Calculated properties

| formula | space group | method | result |
|---|---|---|---|
| KBa2RhH8 | P-3m1 | r2SCAN | mean Bader basin volume (K) 21.5 Å³; mean Bader basin volume (Ba) 27.3 Å³; mean Bader basin volume (Rh) 17.2 Å³; mean Bader basin volume (H) 10.8 Å³ |
| BaTb2Te4 | Pnma | r2SCAN+rVV10 | mean Bader basin volume (Ba) 28.6 Å³; mean Bader basin volume (Tb) 18.4 Å³; mean Bader basin volume (Te) 45.7 Å³ |